First-principles data

Task: estimate the r2SCAN with HSE06 band edges result for a vacant arsenic site (VAs) in As3 Be2 P1 Sn2 [C2, #5] (Wyckoff 2a (0, 0.8, 0), at the chemical potential limit that most favors the defect).
Answer: formation energy with the Fermi level at midgap 1.68 eV